DFT results

Ru4Ir4Co, (100) thin film, about 8 Å thick (on the ordered crystal's own axes), with Pt for the outermost Ir / PBEsol+DMFT / electronic heat capacity coefficient γ 39.555 mJ/(mol K²)
tetragonal AgZn2InTe4 (I-42m) / r2SCAN, harmonic / vibrational entropy at 298 K by r2SCAN 354.4 J/(mol K) / highest phonon at Γ without the LO shift by r2SCAN 176 cm⁻¹ / most imaginary phonon (negative, or 0 if there is none) by r2SCAN 0 cm⁻¹ / lowest optical phonon at Γ (negative if imaginary) by r2SCAN 42 cm⁻¹ / mean phonon frequency by r2SCAN 112 cm⁻¹ / zero-point energy by r2SCAN 20.9 meV per atom
Ga-substituted PdSn (2 of 12 Sn sites) / r²SCAN / volume change on forming from the elements -8.30 % / heat of formation -0.576 eV/atom / energy above competing phases 0.013 eV/atom
ZrRhAl (Pnma) / r²SCAN / energy above hull 0.0 meV/atom / cohesive energy 5.84 eV/atom / states at Fermi level 0.52 per eV per atom / unenhanced Sommerfeld coefficient 3.66 mJ/(mol K²) / density 7.13 g/cm³
hexagonal Mg3Ag3Zn2Ga (P-62m) / r²SCAN / energy above hull 76 meV/atom / cohesive energy 2.26 eV/atom / states at Fermi level 0.27 per eV per atom / unenhanced Sommerfeld coefficient 5.85 mJ/(mol K²) / density 6.45 g/cm³
tetragonal LaIrPtP2 (P4/nmm) / r²SCAN / energy above hull 60 meV/atom / cohesive energy 5.87 eV/atom / states at Fermi level 0.36 per eV per atom / unenhanced Sommerfeld coefficient 4.30 mJ/(mol K²) / density 11.14 g/cm³ / formation energy with spin-orbit coupling -1.156 eV/atom
tetragonal RuO2F2 (P41212) / r²SCAN / energy above hull 99 meV/atom / cohesive energy 4.03 eV/atom / states at Fermi level 0.35 per eV per atom / unenhanced Sommerfeld coefficient 4.15 mJ/(mol K²) / density 4.78 g/cm³
Ni14RhAu (Amm2) / r²SCAN / energy above hull 75 meV/atom / cohesive energy 4.55 eV/atom / states at Fermi level 0.95 per eV per atom / unenhanced Sommerfeld coefficient 35.7 mJ/(mol K²) / density 10.26 g/cm³ / formation energy with spin-orbit coupling 0.068 eV/atom